DFT results

formula; symmetry; theory; result
Cd2SeTe; R3m; PBEsol; "volume of the conventional unit cell (hexagonal axes) 374.0 Å³; number of formula units Z 3"
La2MoO5; P4/m; r2SCAN+U; "cell volume 982.4 Å³; number of atoms in the cell 64"
rock-salt NTi; -; LDA; "volume of the unit cell 72.58 Å³; number of formula units Z 4"
Hg2Pb4Se3Te3; Cm; SevenNet-l3i5 (machine-learned potential); "cell volume V 761.9 Å³; number of formula units Z 2"